DFT results

Crystal; Space group; System; Theory; Remark; Result
SrCuScS3; Cmcm, no. 63; Zr_{Sc}; r2SCAN with HSE06 band edges; further charges may be stable; "number of unpaired electrons (q = +1) 0.00; number of unpaired electrons (q = 0) 1"
diamond-cubic Ge; Fd-3m; Co on Ge's site; r2SCAN with HSE06 band edges; further charges may be stable; "number of unpaired electrons (q = 0) 1; number of unpaired electrons (q = -1) 2"
MgInAlTe4; I-4, no. 82; V_{Al}; r2SCAN+rVV10 with HSE06 band edges; -; "number of unpaired electrons (q = +3) 0.00; number of unpaired electrons (q = +2) 1; number of unpaired electrons (q = +1) 0.00; number of unpaired electrons (q = 0) 1; number of unpaired electrons (q = -2) 1; number of unpaired electrons (q = -3) 0.00"
La2MoO6; I41/acd, no. 142; Zr_{La}; r2SCAN with HSE06 band edges; further charges may be stable; "number of unpaired electrons (q = +1) 0.00; number of unpaired electrons (q = 0) 1"
AgMg2InS4; I-42m, no. 121; V_{In}; r2SCAN with HSE06 band edges; further charges may be stable; "number of unpaired electrons (q = +3) 0.00; number of unpaired electrons (q = +1) 0.00; number of unpaired electrons (q = 0) 1; number of unpaired electrons (q = -1) 0.00; number of unpaired electrons (q = -2) 1; number of unpaired electrons (q = -3) 0.00"
Sr(SCN)2; C2/c, no. 15; V_{Sr}; r2SCAN with HSE06 band edges; further charges may be stable; "number of unpaired electrons (q = 0) 0.00; number of unpaired electrons (q = -1) 1; number of unpaired electrons (q = -2) 0.00"
SrGeTeO6; P312, no. 149; O_{i}; r2SCAN with HSE06 band edges; -; "number of unpaired electrons (q = +3) 1; number of unpaired electrons (q = +1) 1; number of unpaired electrons (q = 0) 0.00; number of unpaired electrons (q = -2) 0.00"
MgHgSi2P4; I-4; Al on Si's site, site 2b at 0 0 0.5; r2SCAN with HSE06 band edges; -; "number of unpaired electrons (q = 0) 1; number of unpaired electrons (q = -1) 0.00"
SrCuInS3; P21/m, no. 11; copper-site vanadium; r2SCAN with HSE06 band edges; -; "number of unpaired electrons (q = +2) 2; number of unpaired electrons (q = +1) 3; number of unpaired electrons (q = -2) 2"
brownmillerite-type Ca2Al2O5; -; Al_{Ca}; r2SCAN with HSE06 band edges; -; "number of unpaired electrons (q = +1) 0.00; number of unpaired electrons (q = 0) 1; number of unpaired electrons (q = -1) 0.00"
Zn4P6ON12; I-43m, no. 217; C_{N}; r2SCAN with HSE06 band edges; -; "number of unpaired electrons (q = +1) 0.00; number of unpaired electrons (q = 0) 1; number of unpaired electrons (q = -1) 0.00"
YSbSe3; P21/m, no. 11; Sb_{i}; r2SCAN+rVV10 with HSE06 band edges; further charges may be stable; "number of unpaired electrons (q = +3) 0.00; number of unpaired electrons (q = 0) 1; number of unpaired electrons (q = -1) 0.00"